DFT results

| crystal | symmetry | theory | result |
|---|---|---|---|
| BaTa2S6 | C2/m | PBEsol | conventional cell volume (Z = 2) 471.4 Å³ |
| ZrPtAu | P-4m2, No. 115 | r²SCAN | conventional cell volume (12 atoms) 216.4 Å³ |